First-principles data

Compound & Space group & Theory & N_5d(E_F) of La in states/(eV·La atom) & N_4f(E_F) of La in states/(eV·La atom) & N_4d(E_F) of Pd in states/(eV·Pd atom) & N_6s(E_F) of Bi in states/(eV·Bi atom) & N_6p(E_F) of Bi in states/(eV·Bi atom) \\
\hline
orthorhombic Bi2Pd8La & Immm, No. 71 & r2SCAN & 0.30 & 0.038 & 0.27 & 0.077 & 0.50 \\